First-principles data

BaHf2O7Sr2 (space group I4/mmm)
functional: r²SCAN
cell volume V (Z = 2): 360.0 Å³

Cu2LiS2Se2Ta (space group P2)
functional: SevenNet-0 (machine-learned potential)
conventional cell volume (Z = 1): 196.2 Å³

ZrC2N4 (space group Aea2)
functional: r2SCAN+rVV10
volume of the conventional unit cell: 263.5 Å³
number of atoms in the cell: 28

Cr3Cu2S8Sb (space group R-3m)
functional: r²SCAN
cell volume (hexagonal axes, Z = 3): 755.2 Å³

MoSI (space group P-1)
functional: r²SCAN
unit-cell volume (12 atoms): 299.6 Å³

Cd2MgTe3 (space group P3m1)
functional: GAM
unit cell volume: 225.2 Å³
number of atoms in the cell: 6
volume per atom: 37.54 Å³

Nb2S8VW (space group Pmm2)
functional: rVV10
unit cell volume (12 atoms): 231.3 Å³

tellurium(I) iodide (space group Cm)
functional: optB86b-vdW
unit cell volume (Z = 4): 294.6 Å³
volume per atom: 36.82 Å³

Cu2I6Te (space group R-3)
functional: r2SCAN+D3(BJ)
unit-cell volume (hexagonal axes): 951.9 Å³
number of atoms in the cell: 27

BaINSr (space group P6_3mc)
functional: r²SCAN
cell volume V: 235.4 Å³
number of atoms in the cell: 8

O9Si2V2 (space group P3m1)
functional: r²SCAN
volume of the unit cell: 233.7 Å³
number of atoms in the cell: 13

KNaZnTe2 (space group I-4m2)
functional: GGA-PBEsol
unit cell volume: 304.1 Å³
number of atoms in the cell: 10